Computed values

intermetallic Ti₃RhPd₂ [Pmmm, orthorhombic]; DFT (r2SCAN); elastic constant (C44): 72.2 GPa; elastic constant (C55): 28.8 GPa; elastic constant (C66): 73.6 GPa
C₁₃H₁₁CoNO₆ [P1̄, triclinic]; r2SCAN+rVV10; elastic constant (C24): 0.7 GPa; elastic constant (C25): 10.7 GPa; elastic constant (C26): -24.1 GPa; elastic constant (C34): 12.7 GPa; elastic constant (C35): 16.6 GPa; elastic constant (C36): -13.1 GPa
Ni6GaAl5 [Cmmm]; DFT (r2SCAN); elastic constant (C44): 129 GPa; elastic constant (C55): 130 GPa; elastic constant (C66): 36.3 GPa
intermetallic Sc₃Mg₃Pd₂Au [P6̄2m, hexagonal]; DFT (r2SCAN); elastic constant (C11): 96.0 GPa; elastic constant (C12): 80.8 GPa; elastic constant (C13): 81.4 GPa; elastic constant (C33): 93.7 GPa; elastic constant (C44): 29.4 GPa